Calculated properties

[DFT (r2SCAN)] rhombohedral Sr3Pt7Ga2 (space group #166): Sr-4d N(E_F) per eV per Sr atom = 0.25, Pt-5d N(E_F) per eV per Pt atom = 0.26, Ga-4s N(E_F) per eV per Ga atom = 0.043, Ga-4p N(E_F) per eV per Ga atom = 0.37
[DFT (r2SCAN)] monoclinic Ti4PtIn (space group #12): occupation n_3d per Ti atom = 2.9, titanium 3d band centre (filled states only, Fermi level at zero) = -1.47 eV, occupation n_5d per Pt atom = 8.9, platinum 5d band centre (filled states only, Fermi level at zero) = -4.16 eV, occupation n_5s per In atom = 1.2, indium 5s band centre (filled states only, Fermi level at zero) = -6.32 eV
[r2SCAN+rVV10] monoclinic C26H39Cl2N2O4Sc (space group #5): G = 5.4 GPa, Young's modulus of elasticity = 14.0 GPa, Poisson's ratio σ = 0.31, density = 1.45 g/cm^3, inverse volume compressibility = 11.9 GPa, A^U = 0.59
[r2SCAN+rVV10] antifluorite potassium hexachloroplatinate: avg. Bader charge (K) = 0.88 e, avg. Bader charge (Pt) = 1.06 e, avg. Bader charge (Cl) = -0.47 e
[r2SCAN shifted to the HSE06 gap] tetragonal Na2SbF6 (space group #136): theoretical onset–gap separation (E_onset − E_gap) = 0.20 eV, photon energy hν at the 10 per micron onset of direct absorption = 1.70 eV, optical absorption coefficient for vertical transitions at a wavelength of 589 nm = 0.0051 per μm, η_max of an ideal 0.5 μm thick solar cell (direct transitions only) = 11.0 %
[DFT (r2SCAN)] Sc11Mg9Rh4 (space group Cmmm): Sc-3d N(E_F) per eV per Sc atom = 1.10, Rh-4d N(E_F) per eV per Rh atom = 0.26
[r2SCAN with HSE06 band edges] alpha-SrCN2 (space group Pnma), O on N's site, site 4c at 0.42 0.25 0.32: ZPL position for hole capture by a center of charge 0 = 3.10 eV, classical barrier ΔE_b for non-radiative hole capture in the 0 charge state = 0.06 eV
[HSE06 with spin–orbit coupling] monoclinic KLaGeS4 (space group #4), free carriers (electrons): S (300 K, doping 1e+18 cm⁻³) = -551 μV K⁻¹, S (300 K, doping 1e+19 cm⁻³) = -353 μV K⁻¹, S (300 K, doping 1e+20 cm⁻³) = -165 μV K⁻¹, S (300 K, doping 1e+21 cm⁻³) = -46 μV K⁻¹